Calculated properties

Q: What does r2SCAN+rVV10 give for MgS (F-43m)?
A: The highest AO figure of merit for longitudinal acoustic waves is 0.23 10⁻¹⁵ s³/kg, the Brillouin figure (n⁷p²/ρv)_max is 20.4 10⁻⁹ m² s/kg, the dn_avg/dP is 1.61 10⁻³ per GPa and the maximum stress-optic coefficient is 5.80 per TPa.

Q: What does r2SCAN+rVV10 give for AuAsO4 (C2/c)?
A: The highest AO figure of merit for longitudinal acoustic waves is 51.04 10⁻¹⁵ s³/kg, the Brillouin figure (n⁷p²/ρv)_max is 516 10⁻⁹ m² s/kg and the dn_avg/dP is 27.18 10⁻³ per GPa.